First-principles data

TiW4NbC6 in P-6m2
functional: DFT-r2SCAN
net magnetic moment μ: 0.0 μB per atom